Computed values

- SnGeSi4 (I-4m2, #119): DFT (PBEsol) shear modulus (Hill average) 50.28 GPa, Young's modulus (Hill average) 124.0 GPa, elastic constant C11 152.5 GPa, elastic constant C12 27.52 GPa, elastic constant C13 52.20 GPa
- otavite (CdCO3) (R-3c): PET-OMAD-S (machine-learned potential) shear modulus (Hill average) 35.62 GPa, Young's modulus (Hill average) 95.53 GPa, elastic constant C11 186.0 GPa, elastic constant C12 97.00 GPa, elastic constant C13 75.85 GPa, elastic constant C33 98.82 GPa